First-principles data

KAgSe (space group Cmcm), element: Ag | r²SCAN+rVV10, harmonic, at constant volume | harmonic vibrational heat capacity at 298 K calculated with r2SCAN: 72.6 J/(mol K)
Y4NiGa3 (space group Pmm2, orthorhombic) | r²SCAN, harmonic, at constant volume | harmonic vibrational heat capacity at 298 K calculated with r2SCAN: 192.8 J/(mol K)
Sc2Ir3Al9 (space group C2/c, monoclinic) | r²SCAN, harmonic, at constant volume | harmonic vibrational heat capacity at 298 K calculated with r2SCAN: 307 J/(mol K)
CaTbScO4 (space group Pnma, orthorhombic) | r²SCAN, harmonic, at constant volume | harmonic vibrational heat capacity at 298 K calculated with r2SCAN: 140.0 J/(mol K)
Al2Si2O7 (space group C2/c, monoclinic) | r²SCAN, harmonic, at constant volume | harmonic vibrational heat capacity at 298 K calculated with r2SCAN: 165 J/(mol K)
TiMoB2 (space group Amm2, orthorhombic) | r²SCAN, harmonic, at constant volume | harmonic vibrational heat capacity at 298 K calculated with r2SCAN: 69.2 J/(mol K)
WSi (space group P4/nmm) | r²SCAN, harmonic, at constant volume | harmonic vibrational heat capacity at 298 K calculated with r2SCAN: 43.6 J/(mol K)
Ca3Ga4 (space group Immm, orthorhombic) | r²SCAN, harmonic, at constant volume | harmonic vibrational heat capacity at 298 K calculated with r2SCAN: 168.0 J/(mol K)
wakefieldite (yttrium vanadate) (YVO4), element: O | r²SCAN, harmonic, at constant volume | harmonic vibrational heat capacity at 298 K calculated with r2SCAN: 110.4 J/(mol K); vs measured: heat capacity = 104 J/(mol K) (single crystal, 300 K)
Er3Ni2Ga4 (space group P-6) | r²SCAN, harmonic, at constant volume | harmonic vibrational heat capacity at 298 K calculated with r2SCAN: 216.0 J/(mol K)
LaRhGa4Ge2 (space group P4/mmm) | r²SCAN, harmonic, at constant volume | harmonic vibrational heat capacity at 298 K calculated with r2SCAN: 191.2 J/(mol K)
BaGeN2 (space group Pbca, orthorhombic) | r²SCAN, harmonic, at constant volume | harmonic vibrational heat capacity at 298 K calculated with r2SCAN: 78.4 J/(mol K)
ThAg2 (space group P6/mmm, hexagonal) | r²SCAN, harmonic, at constant volume | harmonic vibrational heat capacity at 298 K calculated with r2SCAN: 73.5 J/(mol K)
C14 Laves phase ScTc2 (space group P63/mmc, hexagonal) | r²SCAN, harmonic, at constant volume | harmonic vibrational heat capacity at 298 K calculated with r2SCAN: 70.2 J/(mol K)
Sr2Pt2Cd (space group Immm, orthorhombic) | r²SCAN+rVV10, harmonic, at constant volume | harmonic vibrational heat capacity at 298 K calculated with r2SCAN: 122.0 J/(mol K)
CuAu2SbTe4 (space group I-42m, tetragonal), element: Te | r²SCAN+rVV10, harmonic, at constant volume | harmonic vibrational heat capacity at 298 K calculated with r2SCAN: 194.4 J/(mol K)